Simulation summary

A15 Cr$_{3}$Ir | r2SCAN | one-dimensional rms displacement of Cr atoms at 0 K 0.040 Å | one-dimensional rms displacement of Ir atoms at 0 K 0.028 Å
NaPO$_{3}$ in P$\bar{1}$ | r2SCAN | one-dimensional rms displacement of Na atoms at 0 K 0.066 Å | one-dimensional rms displacement of P atoms at 0 K 0.043 Å | one-dimensional rms displacement of O atoms at 0 K 0.063 Å
BaCuSi$_{2}$P$_{3}$ in P2$_{1}$/m | r2SCAN | one-dimensional rms displacement of Ba atoms at 0 K 0.044 Å | one-dimensional rms displacement of Cu atoms at 0 K 0.054 Å | one-dimensional rms displacement of Si atoms at 0 K 0.050 Å | one-dimensional rms displacement of P atoms at 0 K 0.052 Å
BaNiMo$_{2}$O$_{8}$ in R$\bar{3}$ | r2SCAN+U | one-dimensional rms displacement of Ba atoms at 0 K 0.044 Å | one-dimensional rms displacement of Ni atoms at 0 K 0.042 Å | one-dimensional rms displacement of Mo atoms at 0 K 0.036 Å | one-dimensional rms displacement of O atoms at 0 K 0.063 Å
Dy$_{3}$FeGaS$_{7}$ in P6$_{3}$ | r2SCAN | one-dimensional rms displacement of Dy atoms at 0 K 0.036 Å | one-dimensional rms displacement of Fe atoms at 0 K 0.051 Å | one-dimensional rms displacement of Ga atoms at 0 K 0.042 Å | one-dimensional rms displacement of S atoms at 0 K 0.050 Å
K$_{2}$Co$_{3}$V$_{2}$O$_{8}$(OH)$_{2}$ in C2/m | r2SCAN+U | one-dimensional rms displacement of K atoms at 0 K 0.060 Å | one-dimensional rms displacement of Co atoms at 0 K 0.043 Å | one-dimensional rms displacement of V atoms at 0 K 0.039 Å | one-dimensional rms displacement of O atoms at 0 K 0.060 Å | one-dimensional rms displacement of H atoms at 0 K 0.129 Å
BaYCuTe$_{3}$ in Cmcm | r2SCAN+rVV10 | one-dimensional rms displacement of Ba atoms at 0 K 0.043 Å | one-dimensional rms displacement of Y atoms at 0 K 0.042 Å | one-dimensional rms displacement of Cu atoms at 0 K 0.056 Å | one-dimensional rms displacement of Te atoms at 0 K 0.040 Å
aragonite-type SrCO$_{3}$ | r2SCAN | one-dimensional rms displacement of Sr atoms at 0 K 0.041 Å | one-dimensional rms displacement of C atoms at 0 K 0.052 Å | one-dimensional rms displacement of O atoms at 0 K 0.063 Å